{"compound": "cubic HfMnCo₂ intermetallic", "space_group": "Fm3̄m", "method": "DFT (r2SCAN)", "plasma frequency [eV]": 4.38, "rms Fermi velocity [×10⁵ m/s]": 5.20, "resistivity times mean free path [×10⁻¹⁶ Ω m²]": 13.9, "spin polarisation of current [%]": 69}
{"compound": "zirconium-copper metallic glass (50 at.% Zr and 50 at.% Cu)", "method": "DFT (r2SCAN)", "remark": "a learned potential made the glass; this method failed its lab check", "total thermal conductivity (100 K) [W/(m K)]": 1.96, "total thermal conductivity (150 K) [W/(m K)]": 2.74, "total thermal conductivity (200 K) [W/(m K)]": 3.48, "total thermal conductivity (250 K) [W/(m K)]": 4.21, "total thermal conductivity (400 K) [W/(m K)]": 6.38, "total thermal conductivity (500 K) [W/(m K)]": 7.86}
{"compound": "orthorhombic NaGaSeS", "space_group": "I2₁2₁2₁", "method": "r2SCAN+rVV10", "field gradient Vzz (Na) [×10²¹ V/m²]": 1.07, "field gradient's asymmetry (Na)": 0.52, "quadrupole coupling size (Na) [MHz]": 2.69, "highest NQR line (Na) [MHz]": 1.41, "field gradient Vzz (Ga) [×10²¹ V/m²]": 3.57, "field gradient's asymmetry (Ga)": 0.51}
{"compound": "Mg2Pd6H", "space_group": "Fm-3m", "method": "DFT (r2SCAN)", "plasma frequency [eV]": 5.24, "rms Fermi velocity [×10⁵ m/s]": 4.58, "resistivity times mean free path [×10⁻¹⁶ Ω m²]": 9.99}
{"compound": "BaSrMnSe3", "space_group": "Pnma", "method": "r2SCAN+rVV10", "elastic constant (C11) [GPa]": 73.5, "elastic constant (C12) [GPa]": 30.5, "elastic constant (C13) [GPa]": 30.9, "elastic constant (C22) [GPa]": 77.6, "elastic constant (C23) [GPa]": 23.4, "elastic constant (C33) [GPa]": 77.0}
{"compound": "hexagonal V₄GaSiN₂", "space_group": "P6̄m2", "method": "DFT (r2SCAN)", "states at the Fermi level per eV per atom of its element (V 3d)": 1.22, "states at the Fermi level per eV per atom of its element (Ga 4s)": 0.033, "states at the Fermi level per eV per atom of its element (Ga 4p)": 0.11, "states at the Fermi level per eV per atom of its element (Si 3p)": 0.17, "states at the Fermi level per eV per atom of its element (N 2p)": 0.11}
{"compound": "monoclinic CsCrP₂S₇", "space_group": "C2", "method": "DFT (r2SCAN)", "mean spins with what they induce (Cr) [μB]": 3}
{"compound": "orthorhombic ZrTi₂Co₂ intermetallic", "space_group": "Cmc2₁", "method": "DFT (r2SCAN)", "resistivity times mean free path along worst axis [×10⁻¹⁶ Ω m²]": 26.9}
{"compound": "Nb2Fe3Ga", "space_group": "P63/mmc", "method": "DFT (r2SCAN)", "states at the Fermi level [per eV per atom]": 0.98}
{"compound": "MgCdZnSe3", "space_group": "P3m1", "system": "neutral Zn vacancy, 54-atom cell, from the pure elements", "method": "DFT (LDA)", "remark": "doubtful: it includes the strain energy of another functional's geometry", "formation energy [eV]": 3.26}
{"compound": "rhombohedral Ca₂Rh₃Cu intermetallic", "space_group": "R3̄m", "method": "DFT (r2SCAN)", "bulk modulus [GPa]": 117}
{"compound": "trigonal PbCoPuO₆ (lead cobalt plutonium oxide)", "space_group": "P3̄1c", "method": "r2SCAN+U", "electron mass (in the ab plane) [m_e]": 9.1}